Computed values

compound, symmetry, method, result
ordered Ag2Te0.5Se2.5, #87, r2SCAN, unit cell volume 437.1 Å³; number of atoms in the cell 20
hafnium zirconium tin sulfide HfZrSn2S8, #10, HSE06+D3, unit cell volume 280.8 Å³; number of formula units Z 1